| crystal | symmetry | case | theory | remark | r2SCAN transition-state energy for H2 dissociation [eV] |
|---|---|---|---|---|---|
| BaMnO2 | #152 | (01-12) slab | r2SCAN | on (01−12), next to Ba and Mn, at a higher saddle than the lowest, with the bond at 1.92 Å | 0.84 |